DFT results

r2SCAN+rVV10 run on AgIn2SbBr6 (Fm-3m, cubic) finished: M_tot = 0.00 μB per formula unit
r²SCAN run on CuZn2InSe4 (Cm) finished: total magnetic moment = 0.00 μB/formula unit
GGA-PBE run on SrPt (P6_3/mmc, hexagonal) finished: total spin moment = 0.00 μB/formula unit
r²SCAN run on ScRh3O6 (P21/c) finished: total spin moment per formula unit = 0.00 μB
r2SCAN+rVV10 run on RbCuTeS3 (Pmn21) finished: magnetic moment = 0.00 μB per formula unit
r²SCAN run on Mn4Pt5Ga2 (P4mm, tetragonal) finished: total spin moment = 0.00 μB/formula unit
r²SCAN run on RbCoVSe3 (P2_1/m, monoclinic) finished: magnetic moment = 0.00 μB/formula unit
revTPSS run on ScTiN (P4/nmm, tetragonal) finished: net magnetic moment = 0.00 μB/formula unit